DFT results

* Br2ClCs4F4I (space group Amm2): TPSS (remark: doubtful: it includes the strain energy of another functional's geometry) energy of mixing from Cs2BrClF2 and Cs2BrIF2 in the I4mm structure 6.681 meV/atom